DFT results

Calculations on CuAuIn2Te4 [No. 82] with TPSSh (remark: doubtful: it includes the strain energy of another functional's geometry) yield an energy of mixing from AuInTe2 and CuInTe2 in the I-42d structure of 2.048 meV/atom.